Computed values

PET-OMat-S (machine-learned potential) run on w-boron nitride [P6_3mc, no. 186] finished: cell volume (4 atoms) = 23.86 Å³, volume per atom = 5.964 Å³
SCAN run on niobium vanadium carbide Nb4V2C3 [P31m, no. 157] finished: cell volume V = 118.1 Å³, number of formula units Z = 1
r2SCAN+U run on potassium neptunium oxide K2Np2O7 [Imma, no. 74] finished: unit cell volume (44 atoms) = 729.1 Å³
DFT-r2SCAN run on TiIrCuAl5 [P3m1] finished: volume of the conventional unit cell = 122.7 Å³, number of atoms in the cell = 8
DFT-PBEsol run on rubidium beryllium fluoride RbBe2F5 [P31m, no. 157] finished: unit cell volume = 110.5 Å³, number of formula units Z = 1, volume per atom = 13.81 Å³
DFT-r2SCAN run on CaGa [Pnma] finished: unit cell volume = 420.8 Å³, number of formula units Z = 8
DFT-PBE run on HfIrGe [Pnma] finished: unit cell volume = 201.0 Å³, number of formula units Z = 4, volume per atom = 16.75 Å³
r2SCAN+rVV10 run on Bi7PtSb24S48 [P1, no. 1] finished: unit cell volume (80 atoms) = 1994 Å³